r2SCAN predicts that barium strontium zirconium oxide (BaSrZr$_2$O$_6$) [P4/mmm] has a cell volume V of 145.9 Å³, a number of formula units Z of 1 and a volume per atom of 14.59 Å³. r2SCAN predicts that GdNb4Ge [Cmcm] has a cell volume V of 472.8 Å³, a number of atoms in the cell of 24 and a volume per atom of 19.70 Å³. PBEsol predicts that CuAu-ordered InAgSe$_2$ has a cell volume of 108.9 Å³ and a number of formula units Z of 1. r2SCAN gives Ba4Pd9Ag4H2 [R-3m] a unit-cell volume (hexagonal axes) of 1139 Å³ and a number of formula units Z of 3. r2SCAN predicts that NaTi2N3 [Cmc21] has a volume of the unit cell of 322.8 Å³, a number of atoms in the cell of 24 and a volume per atom of 13.45 Å³. r2SCAN gives Ba$_5$SrO$_{10}$C$_2$ [P2$_1$] a unit cell volume of 563.4 Å³ and a number of formula units Z of 2. HISS gives NiAuBi3 [P21/m] a unit cell volume of 245.5 Å³ and a number of formula units Z of 2. r2SCAN predicts that sodium lead oxide (Na$_6$PbO$_5$) [I4mm] has a conventional cell volume (24 atoms) of 328.3 Å³. PET-MAD-S 1.6 (machine-learned potential) predicts that Ta$_2$Tl$_3$RbS$_2$Br$_{10}$ [Pmm2] has a unit cell volume (Z = 1) of 563.0 Å³. r2SCAN predicts that lanthanum iron silicide (La$_3$Fe$_2$Si$_4$) [C2/m] has a volume of the unit cell of 380.9 Å³ and a number of formula units Z of 2. r²SCAN+U predicts that strontium nickel vanadium oxide (Sr$_2$NiV$_{11}$O$_{22}$) [Pm] has a unit cell volume (Z = 1) of 381.2 Å³ and a volume per atom of 10.59 Å³. PBEsol gives GaInZn$_4$Sr$_2$Ge$_2$ [Amm2] a unit-cell volume of 409.4 Å³, a number of atoms in the cell of 20 and a volume per atom of 20.47 Å³. r2SCAN predicts that CdB$_2$GeO$_6$ [R$\bar{3}$] has a volume of the unit cell (hexagonal axes) of 292.3 Å³ and a number of formula units Z of 3. LDA gives zinc-blende GaN [F-43m] a volume of the unit cell (8 atoms) of 92.11 Å³. PBEsol gives Nb$_4$PdAg intermetallic [Cmmm] a cell volume V of 200.5 Å³ and a number of formula units Z of 2. LDA gives indium zirconium bromide (In$_2$ZrBr$_6$) [P$\bar{3}$m1] a cell volume V (Z = 1) of 264.2 Å³ and a volume per atom of 29.35 Å³.